First-principles data

La3InB (Pm-3m) by r²SCAN → magnetic moment per formula unit 0.00 μB
Co₂CuFe (P4/mmm, #123) by GGA-PBEsol (remark: another spin order may be lower) → total magnetic moment 5.92 μB per formula unit
Ca₄P₂Te (C2/m, #12) by HSE → total magnetic moment per formula unit 0.00 μB
SrMg6Zn3 (P21/m) by r²SCAN → magnetic moment per formula unit 0.00 μB
CdCoMnNi (F4̄3m, #216) by GGA-PBEsol (remark: another spin order may be lower) → total magnetic moment 4.46 μB/formula unit
trirutile-type NiO₆Ta₂ by optB88-vdW (remark: in its own antiferromagnetic order) → M_tot 0.00 μB per formula unit
BiCdIO₂ (Amm2, #38) by HSE06+D3 → net moment 0.00 μB/formula unit
Zr3Te2 (I4/mmm) by r2SCAN+rVV10 → M_tot 0.00 μB per formula unit